Calculated properties

formula & symmetry & theory & remark & result \\
\hline
MgMn4O8 & Imm2 & r2SCAN+U & - & effective mass of holes in the c direction 1.6 m_0; m*h,b 3.4 m_0; a-axis hole mass mh,a 3.5 m_0 \\
Ni-Rh compound NiRh2 & P4/nmm & r²SCAN & - & volume-normalized absorption cross section of a small nanosphere in water (400–700 nm) 7.7 μm²/μm³; volume-normalized absorption cross section of a small nanosphere in water (700–1350 nm) 1.7 μm²/μm³ \\
glassy 75.3SiO2–17.6Y2O3–7.1TiO2 (mol%) & - & HSE06 & a learned potential made the glass & theoretical bandgap energy with band tails included 4.872 eV \\
Ta2C (0001) (P-3m1) grown on LuMg (100) (Pm-3m) & - & r2SCAN+rVV10 & - & W_sep 3.21 J m⁻²; closest atomic contact across the interface 2.89 Å; work function difference (film minus the substrate) 1.82 eV \\
B2 Ru5 Si1 Ti2 & P4/mbm & r²SCAN & - & 3d-projected electron count per Ti site in the occupied bands 2.7; occupied Ti 3d band centre relative to EF -2.15 eV; 4d-projected electron count per Ru site in the occupied bands 7.3; occupied Ru 4d band centre relative to EF -2.87 eV; 3p-projected electron count per Si site in the occupied bands 2.7; occupied Si 3p band centre relative to EF -4.21 eV \\
La3YNi2 & C2/m & r²SCAN & - & 11 component of the elastic stiffness tensor in Voigt notation 47.1 GPa; 12 component of the elastic stiffness tensor in Voigt notation 29.1 GPa; 13 component of the elastic stiffness tensor in Voigt notation 21.3 GPa; 22 component of the elastic stiffness tensor in Voigt notation 54.6 GPa; 23 component of the elastic stiffness tensor in Voigt notation 29.0 GPa; 33 component of the elastic stiffness tensor in Voigt notation 50.9 GPa \\
C1 Ge1 Ta2 & P6_3/mmc & PBEsol & - & wavenumber of the lowest-lying optical phonon at the Brillouin zone centre (negative if imaginary) 77.69 1/cm \\
6H-Ba3CoSb2O9 & - & r2SCAN+U & - & bulk modulus K 114 GPa \\